Q: What does LDA give for cubic TiTaFeCo (F-43m, no. 216)?
A: The Poisson's ratio (Hill average) is 0.398, the longitudinal speed of sound in a polycrystal is 5.142 km/s, the transverse speed of sound in a polycrystal is 2.113 km/s and the elastic Debye temperature is 303.9 K.

As measured, unstrained HfO2 (phase not stated) has a Poisson's ratio of 0.2.
Q: What does PBEsol give for cubic HfO2 (Fm-3m, no. 225) (in the NpO2 lattice)?
A: The Poisson's ratio (Hill average) is 0.263.

Task: estimate the PBEsol result for Cs2NaFeF6 (Fm-3m).
Answer: Poisson's ratio (Hill average) 0.282, longitudinal speed of sound in a polycrystal 3.819 km/s, transverse speed of sound in a polycrystal 2.105 km/s and elastic Debye temperature 274.8 K

Q: What does PBEsol give for orthorhombic HfCoCuAl (Pmm2, no. 25)?
A: The Poisson's ratio (Hill average) is 0.403, the longitudinal speed of sound in a polycrystal is 4.424 km/s, the transverse speed of sound in a polycrystal is 1.784 km/s and the elastic Debye temperature is 248.8 K.

Q: What does PBEsol give for orthorhombic Co4GaAlSn2 (Pmmm, no. 47)?
A: The Poisson's ratio (Hill average) is 0.310, the longitudinal speed of sound in a polycrystal is 5.503 km/s, the transverse speed of sound in a polycrystal is 2.887 km/s and the elastic Debye temperature is 407.1 K.

Q: What does r2SCAN give for cubic BaSrSi (F-43m, no. 216)?
A: The Poisson's ratio (Hill average) is 0.274, the longitudinal speed of sound in a polycrystal is 3.602 km/s, the transverse speed of sound in a polycrystal is 2.011 km/s and the elastic Debye temperature is 194.7 K.

Task: estimate the HSE06 result for cubic TiVCr4 (F-43m, no. 216).
Answer: Poisson's ratio (Hill average) 0.355, longitudinal speed of sound in a polycrystal 7.214 km/s, transverse speed of sound in a polycrystal 3.421 km/s and elastic Debye temperature 493.9 K